Calculated properties

Crystal  Symmetry  Functional  Result
Rb4HBr2Cl  P2/m  r2SCAN+rVV10  energy above hull (E_hull) 20 meV/atom; atomization energy per atom 2.85 eV/atom; mass density 3.11 g/cm^3
PbBaI₄  C2/m  r2SCAN+rVV10  energy above hull (E_hull) 61 meV/atom; atomization energy per atom 3.21 eV/atom; mass density 5.04 g/cm^3; formation enthalpy with spin-orbit coupling -1.300 eV/atom